Task: estimate the r²SCAN+rVV10 with HSE06 band edges result for P vacancy in AgScP2Se6 (P-31c) (in the growth that favours it most).
Answer: formation energy with Fermi level at valence band top (charge +1) 0.94 eV, formation energy with Fermi level at valence band top (charge 0) 1.94 eV and formation energy with Fermi level at valence band top (charge -1) 3.12 eV